First-principles data

r2SCAN meta-GGA gives Sn₂Ir₃Ba [P6/mmm] a Ba-5d N(E_F) per eV per Ba atom of 0.15, an Ir-5d N(E_F) per eV per Ir atom of 0.37, a Sn-5s N(E_F) per eV per Sn atom of 0.019 and a Sn-5p N(E_F) per eV per Sn atom of 0.20.

r2SCAN meta-GGA predicts that PdNi₃La₂Sb₄ [P4̄m2] has a La-5d N(E_F) per eV per La atom of 0.35, a La-4f N(E_F) per eV per La atom of 0.086, a Ni-3d N(E_F) per eV per Ni atom of 0.46, a Pd-4d N(E_F) per eV per Pd atom of 0.24, a Sb-5s N(E_F) per eV per Sb atom of 0.026 and a Sb-5p N(E_F) per eV per Sb atom of 0.26.

r2SCAN meta-GGA predicts that IrNiCrMo [Pmmm] has a Mo-4d N(E_F) per eV per Mo atom of 0.49, a Cr-3d N(E_F) per eV per Cr atom of 0.61, a Ni-3d N(E_F) per eV per Ni atom of 0.31 and an Ir-5d N(E_F) per eV per Ir atom of 0.37.

r2SCAN meta-GGA predicts that Pd₃IrSr₂As₄ [P4̄m2] has a Sr-4d N(E_F) per eV per Sr atom of 0.38, an Ir-5d N(E_F) per eV per Ir atom of 1.30, a Pd-4d N(E_F) per eV per Pd atom of 0.38, an As-4s N(E_F) per eV per As atom of 0.054 and an As-4p N(E_F) per eV per As atom of 0.53.

r2SCAN meta-GGA gives Sn₂RhCa₂ [C2/m] a Ca-3d N(E_F) per eV per Ca atom of 0.37, a Rh-4d N(E_F) per eV per Rh atom of 0.67, a Sn-5s N(E_F) per eV per Sn atom of 0.031 and a Sn-5p N(E_F) per eV per Sn atom of 0.62.

r²SCAN+rVV10 predicts that SnLa₃S₂ [Immm] has a La-5d N(E_F) per eV per La atom of 0.50, a La-4f N(E_F) per eV per La atom of 0.097, a Sn-5s N(E_F) per eV per Sn atom of 0.004, a Sn-5p N(E_F) per eV per Sn atom of 0.25 and a S-3p N(E_F) per eV per S atom of 0.044.

r2SCAN meta-GGA gives Pt₈PdCa₃ [R3̄m] a Ca-3d N(E_F) per eV per Ca atom of 0.11, a Pd-4d N(E_F) per eV per Pd atom of 0.43 and a Pt-5d N(E_F) per eV per Pt atom of 0.69.

r²SCAN+rVV10 predicts that BaYPdSe3 [Pnma] has a Ba-5d N(E_F) per eV per Ba atom of 0.040, an Y-4d N(E_F) per eV per Y atom of 0.055, a Pd-4d N(E_F) per eV per Pd atom of 0.52 and a Se-4p N(E_F) per eV per Se atom of 0.17.

r2SCAN meta-GGA gives Ni₂BaSi₂ [I4/mmm] a Ba-5d N(E_F) per eV per Ba atom of 0.31, a Ni-3d N(E_F) per eV per Ni atom of 0.46 and a Si-3p N(E_F) per eV per Si atom of 0.42.

r2SCAN meta-GGA gives Au₂Ag₄Mg [P1] an Ag-4d N(E_F) per eV per Ag atom of 0.039 and an Au-5d N(E_F) per eV per Au atom of 0.074.

r2SCAN meta-GGA gives Al₈IrSc₂ [P4/mmm] a Sc-3d N(E_F) per eV per Sc atom of 0.50, an Ir-5d N(E_F) per eV per Ir atom of 0.28 and an Al-3p N(E_F) per eV per Al atom of 0.20.

r2SCAN meta-GGA gives AlAg₂Ca₂ [C2/m] a Ca-3d N(E_F) per eV per Ca atom of 0.53, an Ag-4d N(E_F) per eV per Ag atom of 0.054 and an Al-3p N(E_F) per eV per Al atom of 0.97.

r2SCAN meta-GGA predicts that Al₃FeMn₂ [P4/mmm] has a Mn-3d N(E_F) per eV per Mn atom of 0.65, a Fe-3d N(E_F) per eV per Fe atom of 0.79 and an Al-3p N(E_F) per eV per Al atom of 0.17.

r2SCAN meta-GGA predicts that Al₃Zn₂Y₃ [Cmcm] has an Y-4d N(E_F) per eV per Y atom of 0.80, a Zn-3d N(E_F) per eV per Zn atom of 0.015 and an Al-3p N(E_F) per eV per Al atom of 0.28.

r2SCAN meta-GGA predicts that ZnRuCa [Imma] has a Ca-3d N(E_F) per eV per Ca atom of 0.34, a Ru-4d N(E_F) per eV per Ru atom of 0.79 and a Zn-3d N(E_F) per eV per Zn atom of 0.013.

r2SCAN meta-GGA gives Ga₃La₂Ge [Pmm2] a La-5d N(E_F) per eV per La atom of 0.73, a La-4f N(E_F) per eV per La atom of 0.067, a Ga-4s N(E_F) per eV per Ga atom of 0.011, a Ga-4p N(E_F) per eV per Ga atom of 0.15, a Ge-4s N(E_F) per eV per Ge atom of 0.008 and a Ge-4p N(E_F) per eV per Ge atom of 0.10.